Calculated properties

Pb3SnGe2Si2 (C2) by PET-OMAD-S (machine-learned potential) -> conventional cell volume 471.4 Å³, number of formula units Z 2, volume per atom 29.46 Å³